Calculated properties

| Crystal | Space group | Method | Result |
|---|---|---|---|
| cesium nonachlorodithallate(III) | R-3c | r2SCAN+rVV10 | band centre from the valence band top (filled shells, Cl 3p) -0.98 eV |
| Zn₂SnSiAs₄ | I-4 | r²SCAN | elastic constant (C16) -0.8 GPa |
| chalcopyrite CuBS₂(110) on hexagonal WSe₂(0001), lattice match 2 | - | r2SCAN+rVV10 | work of separation 0.280 J/m²; shortest distance across 3.32 Å; interface dipole -0.0466 eV |
| LaYMg6 | R-3m | r²SCAN | mean Bader basin volume (La) 31.6 Å³; mean Bader basin volume (Y) 24.0 Å³; mean Bader basin volume (Mg) 24.6 Å³ |